Computed values

monoclinic Ca2CuRh3O8 (#8)
functional: r2SCAN+U
avg. Bader vol. (Ca): 12.6 Å³
avg. Bader vol. (Cu): 13.2 Å³
avg. Bader vol. (Rh): 11.9 Å³
avg. Bader vol. (O): 12.9 Å³

orthorhombic Ca2Co2Rh2IrB4 (#69)
functional: DFT-r2SCAN
avg. Bader vol. (Ca): 12.7 Å³
avg. Bader vol. (Co): 12.4 Å³
avg. Bader vol. (Rh): 17.3 Å³
avg. Bader vol. (Ir): 22.0 Å³
avg. Bader vol. (B): 8.8 Å³

Ba2Pd6InB (R-3m)
functional: DFT-r2SCAN
avg. Bader vol. (Ba): 25.2 Å³
avg. Bader vol. (Pd): 21.2 Å³
avg. Bader vol. (In): 21.3 Å³
avg. Bader vol. (B): 7.1 Å³

ReI3 (P21/m)
functional: r2SCAN+rVV10
avg. Bader vol. (Re): 16.7 Å³
avg. Bader vol. (I): 42.4 Å³

orthorhombic La3Si2 (#71)
functional: DFT-r2SCAN
avg. Bader vol. (La): 26.8 Å³
avg. Bader vol. (Si): 29.8 Å³

orthorhombic barium zincate (#63)
functional: DFT-r2SCAN
avg. Bader vol. (Ba): 22.4 Å³
avg. Bader vol. (Zn): 10.7 Å³
avg. Bader vol. (O): 14.4 Å³

monoclinic gallium trichloride (#12)
functional: r2SCAN+rVV10
avg. Bader vol. (Ga): 10.9 Å³
avg. Bader vol. (Cl): 32.7 Å³

Y2Rh6P (Fm-3m)
functional: DFT-r2SCAN
avg. Bader vol. (Y): 13.4 Å³
avg. Bader vol. (Rh): 18.0 Å³
avg. Bader vol. (P): 11.0 Å³

monoclinic La3CoC4 (#12)
functional: DFT-r2SCAN
avg. Bader vol. (La): 21.8 Å³
avg. Bader vol. (Co): 15.9 Å³
avg. Bader vol. (C): 13.7 Å³

monoclinic Co5Pd (#12)
functional: DFT-r2SCAN
avg. Bader vol. (Co): 10.9 Å³
avg. Bader vol. (Pd): 15.2 Å³

orthorhombic Ba2AgTe (#63)
functional: r2SCAN+rVV10
avg. Bader vol. (Ba): 32.2 Å³
avg. Bader vol. (Ag): 41.5 Å³
avg. Bader vol. (Te): 54.8 Å³

monoclinic La3PdGa3 (#12)
functional: DFT-r2SCAN
avg. Bader vol. (La): 25.3 Å³
avg. Bader vol. (Pd): 25.6 Å³
avg. Bader vol. (Ga): 26.5 Å³